DFT results

Nb2TiSiC4 (P3m1) by r²SCAN → elastic stiffness coefficient c33 227.1 GPa, elastic stiffness coefficient c44 58.45 GPa, Hill-averaged Poisson ratio 0.358, polycrystalline longitudinal sound velocity 7.423 km s⁻¹, polycrystalline transverse sound velocity 3.492 km s⁻¹, Debye temperature Θ_D from the average sound velocity 498.6 K
Ca2Pt3Rh (R-3m) by HSE → elastic stiffness coefficient c33 253.3 GPa, elastic stiffness coefficient c44 64.73 GPa, Hill-averaged Poisson ratio 0.287, polycrystalline longitudinal sound velocity 4.538 km s⁻¹, polycrystalline transverse sound velocity 2.481 km s⁻¹, Debye temperature Θ_D from the average sound velocity 312.4 K